Computed values

Formula & Symmetry & Method & Remark & Result \\
\hline
CoNbTe2 & P21/c & r2SCAN+rVV10 & - & 11 component of the elastic stiffness tensor in Voigt notation 53.3 GPa; 12 component of the elastic stiffness tensor in Voigt notation 16.6 GPa; 13 component of the elastic stiffness tensor in Voigt notation 33.7 GPa; 22 component of the elastic stiffness tensor in Voigt notation 130 GPa; 23 component of the elastic stiffness tensor in Voigt notation 29.6 GPa; 33 component of the elastic stiffness tensor in Voigt notation 104 GPa \\
scheelite lutetium niobate & - & r2SCAN & elastically unstable & 16 component of the elastic stiffness tensor in Voigt notation 51.5 GPa \\
CuIr2MgSc4 & R-3m, rhombohedral & r2SCAN & - & 11 component of the elastic stiffness tensor in Voigt notation 179 GPa; 12 component of the elastic stiffness tensor in Voigt notation 93.4 GPa; 13 component of the elastic stiffness tensor in Voigt notation 88.0 GPa; 33 component of the elastic stiffness tensor in Voigt notation 179 GPa; 44 component of the elastic stiffness tensor in Voigt notation 30.9 GPa; 14 component of the elastic stiffness tensor in Voigt notation -9.2 GPa \\
SrAu2S4O16 & C2/m, monoclinic & r2SCAN & - & 44 component of the elastic stiffness tensor in Voigt notation 23.5 GPa; 55 component of the elastic stiffness tensor in Voigt notation 15.8 GPa; 66 component of the elastic stiffness tensor in Voigt notation 12.6 GPa; 15 component of the elastic stiffness tensor in Voigt notation 9.3 GPa; 25 component of the elastic stiffness tensor in Voigt notation 10.1 GPa; 35 component of the elastic stiffness tensor in Voigt notation 12.2 GPa \\
NbSc6Te2 & P-62m, hexagonal & r2SCAN & - & 11 component of the elastic stiffness tensor in Voigt notation 113 GPa; 12 component of the elastic stiffness tensor in Voigt notation 52.4 GPa; 13 component of the elastic stiffness tensor in Voigt notation 43.1 GPa; 33 component of the elastic stiffness tensor in Voigt notation 83.5 GPa; 44 component of the elastic stiffness tensor in Voigt notation 51.6 GPa \\
RuBiAs & P21/c & r2SCAN & - & 46 component of the elastic stiffness tensor in Voigt notation -11.8 GPa \\
Cd2HgSe2S & Cmc2_1, orthorhombic & r2SCAN+rVV10 and r2SCAN & - & 11 component of the elastic stiffness tensor in Voigt notation 75.3 GPa; 12 component of the elastic stiffness tensor in Voigt notation 49.1 GPa; 13 component of the elastic stiffness tensor in Voigt notation 43.0 GPa; 22 component of the elastic stiffness tensor in Voigt notation 74.6 GPa; 23 component of the elastic stiffness tensor in Voigt notation 43.4 GPa; 33 component of the elastic stiffness tensor in Voigt notation 87.0 GPa \\
RuNiFe2P2 & Pmc2_1, orthorhombic & r2SCAN & - & 44 component of the elastic stiffness tensor in Voigt notation 65.1 GPa; 55 component of the elastic stiffness tensor in Voigt notation 122 GPa; 66 component of the elastic stiffness tensor in Voigt notation 106 GPa \\
SnGa2In5 & P-1, triclinic & r2SCAN & - & 45 component of the elastic stiffness tensor in Voigt notation 6.7 GPa; 46 component of the elastic stiffness tensor in Voigt notation -1.0 GPa; 56 component of the elastic stiffness tensor in Voigt notation -8.0 GPa \\
Sr6RhPd & Amm2 & r2SCAN+rVV10 & - & 44 component of the elastic stiffness tensor in Voigt notation 13.9 GPa; 55 component of the elastic stiffness tensor in Voigt notation 8.6 GPa; 66 component of the elastic stiffness tensor in Voigt notation 14.6 GPa \\
TiTaS4 & C2/m & r2SCAN+rVV10 & - & 44 component of the elastic stiffness tensor in Voigt notation 55.0 GPa; 55 component of the elastic stiffness tensor in Voigt notation 35.4 GPa; 66 component of the elastic stiffness tensor in Voigt notation 29.6 GPa; 15 component of the elastic stiffness tensor in Voigt notation -6.7 GPa; 25 component of the elastic stiffness tensor in Voigt notation -12.0 GPa; 35 component of the elastic stiffness tensor in Voigt notation -42.9 GPa \\
GaPd3Ca2 & R-3m, rhombohedral & r2SCAN & - & 11 component of the elastic stiffness tensor in Voigt notation 160 GPa; 12 component of the elastic stiffness tensor in Voigt notation 57.1 GPa; 13 component of the elastic stiffness tensor in Voigt notation 63.4 GPa; 33 component of the elastic stiffness tensor in Voigt notation 172 GPa; 44 component of the elastic stiffness tensor in Voigt notation 23.3 GPa; 14 component of the elastic stiffness tensor in Voigt notation 5.6 GPa \\